First-principles data

| formula | symmetry | method | result |
|---|---|---|---|
| SrNiGe | C2/m | r2SCAN | elastic stiffness C44 17.6 GPa; elastic stiffness C55 26.4 GPa; elastic stiffness C66 29.6 GPa; elastic stiffness C15 2.0 GPa; elastic stiffness C25 6.9 GPa; elastic stiffness C35 0.7 GPa |
| Na4CoTeO6 | P2/c, #13 | r²SCAN+U | size of the spin moment per cobalt atom with spin-orbit interaction included 2.61 μB; net spin magnetisation including spin-orbit coupling 3.00 μB per formula unit |